Computed values

With DFT-PBEsol, we obtain for Au2CuAgGe8P8 (space group P2) a cell volume V (20 atoms) of 370.6 Å³.

Calculations on Sc2Te2Se (space group R-3m) with r2SCAN+rVV10 yield a cell volume (hexagonal axes) of 411.9 Å³ and a number of formula units Z of 3.

With r2SCAN+rVV10, we obtain for intermetallic Cs3Mg2HgBi3 (space group Pmmn) a unit cell volume (18 atoms) of 676.6 Å³.

With vdW-DF2, we obtain for intermetallic IrNi4 (space group Immm) (remark: doubtful) a cell volume of 127.2 Å³ and a number of formula units Z of 2.

With MACE-MPA-0 (machine-learned potential), we obtain for antifluorite K2ReCl6 (space group Fm-3m) (remark: not the ground state) a volume of the unit cell of 1049 Å³, a number of formula units Z of 4 and a volume per atom of 29.14 Å³.

Calculations on zinc chromium selenide (ZnCr2Se4) (space group P63mc) with DFT-r2SCAN yield a unit cell volume of 581.3 Å³, a number of formula units Z of 4 and a volume per atom of 20.76 Å³.

Calculations on intermetallic TiAuAl (space group I4mm) with PET-MAD-S 1.6 (machine-learned potential) yield a unit cell volume (Z = 2) of 97.69 Å³ and a volume per atom of 16.28 Å³.

With DFT-r2SCAN, we obtain for Ca2Pt5P2 (space group P4/mmm) a volume of the unit cell (Z = 1) of 149.4 Å³.

Calculations on V5Ni2Rh5 (space group C2/m) with DFT-r2SCAN yield a unit-cell volume of 310.1 Å³ and a number of formula units Z of 2.

With DFT-r2SCAN, we obtain for barium strontium iron oxide (BaSr2FeO5) (space group Immm) a conventional cell volume (Z = 2) of 266.0 Å³ and a volume per atom of 14.78 Å³.

Calculations on lanthanum lutetium aluminum oxide (La2LuAlO6) (space group P21/c) with MACE-MPA-0+D3(BJ) (machine-learned potential) yield a cell volume V of 251.6 Å³, a number of formula units Z of 2 and a volume per atom of 12.58 Å³.

With DFT-r2SCAN, we obtain for titanium phosphide (TiP) (space group P63/mmc) a unit cell volume (4 atoms) of 63.38 Å³.

Calculations on MgZnSSe (space group R3m) with DFT-PBEsol yield a volume of the unit cell (hexagonal axes) of 270.3 Å³ and a number of formula units Z of 3.

Calculations on CGe3Si (space group Imm2) with PET-OMAD-S (machine-learned potential) yield a unit-cell volume (20 atoms) of 348.7 Å³ and a volume per atom of 17.44 Å³.

With r2SCAN+rVV10, we obtain for La3CBi (space group Pm-3m) a unit cell volume of 140.6 Å³ and a number of atoms in the cell of 5.

Calculations on strontium cobalt oxide (SrCo2O3) (space group Cmmm) with r2SCAN+rVV10 yield a cell volume of 153.8 Å³, a number of atoms in the cell of 12 and a volume per atom of 12.81 Å³.